Calculated properties

L11-ordered AuCu; AM05; volume of the conventional unit cell (hexagonal axes): 86.59 Å³; number of atoms in the cell: 6; volume per atom: 14.43 Å³
CoIn5 (#140); SevenNet-0 (machine-learned potential); volume of the conventional unit cell (24 atoms): 538.8 Å³; volume per atom: 22.45 Å³